Within r2SCAN+rVV10, Br9 Cs3 Er2 [R-3c, #167] is found to have a rms displacement along one axis at 0 K (Cs) of 0.054 Å, a rms displacement along one axis at 0 K (Er) of 0.039 Å and a rms displacement along one axis at 0 K (Br) of 0.055 Å. CdAl4S7 [Pmn21] was studied in r2SCAN+rVV10 shifted to the HSE06 gap, where its refractive index at 589 nm (along a) equals 2.18, its refractive index at 589 nm (along b) equals 2.13 and its refractive index at 589 nm (along c) equals 2.08. Within r2SCAN, K2NaTcO4 [I-4] is found to have an electron effective mass of 2.10 electron masses. Within r2SCAN, Fe1 In2 La6 [I4/mmm, #139] is found to have a states at the Fermi level of 0.74 per eV per atom. FeTi2O2(PO4)2 [P21/c] was studied in r2SCAN+U, where its electron density of states mass equals 5.4 m_e, its effective density of conduction states at 300 K equals 3.1e+20 per cm³, its distance to the next conduction band of its spin equals 0.00 eV, its distance to the conduction bottom of the other spin equals 0.01 eV, its hole density of states mass equals 19 m_e and its effective density of valence states at 300 K equals 2e+21 per cm³. Nb3B4 [Immm] was studied in r2SCAN, harmonic, where its top of the phonon spectrum by r2SCAN equals 752 cm⁻¹, its lowest phonon among the waves that double the cell (negative if imaginary) by r2SCAN equals 118 cm⁻¹, its ratio of the lowest phonon gap's upper edge to its lower (1 if there is no gap) by r2SCAN equals 1.56 and its harmonic heat capacity per volume at 298 K by r2SCAN equals 2.745 MJ/(m³·K). Co1 Nb2 O6 [Pbcn, #60] was studied in r2SCAN, where its spin moment of Co equals 2.55 μB. Cs1 F6 Fe1 In1 [C2, #5] was studied in r2SCAN+U shifted to the HSE06 gap, where its refractive index at long wavelengths equals 1.44, its electronic permittivity equals 2.08, its refractive index at 589 nm equals 1.45, its birefringence at long wavelengths equals 0.011, its birefringence at 589 nm equals 0.012 and its Abbe number equals 61. Cl on S's site in Er2HfS5 [Pnma] (site 8d at 0.1 0.04 0.66) was studied in HSE06 (remark: 4f levels left out), where its transition level above valence band (+1/0) equals 2.05 eV and its transition level below conduction band (+1/0) equals 0.03 eV. Al4 Cd1 P4 Se1 [R3m, #160] was studied in r2SCAN+D3(BJ), where its hole mass (harmonic mean over directions) equals 0.477 m_e. Within r2SCAN, Ag1 H2 P1 Se4 [P1, #1] is found to have a mean Bader charge (Ag) of 0.34 e, a mean Bader charge (P) of 0.51 e, a mean Bader charge (H) of -0.03 e and a mean Bader charge (Se) of -0.20 e. Within r2SCAN+rVV10, Sr3CaH4Br4 [P4mm] is found to have an electron mass (in the ab plane) of 0.45 m_e and an electron mass (along c) of 0.91 m_e.